compound & symmetry & method & E above hull [meV per atom] & cohesive energy E_c [eV per atom] & total density of states (TDOS) at E_F [per eV per atom] & γ_bare [mJ/(mol K²)] & ρ [g/cm³] \\
\hline
Ti2GaSi & Amm2 & r²SCAN & 43 & 4.86 & 0.51 & 4.84 & 5.17 \\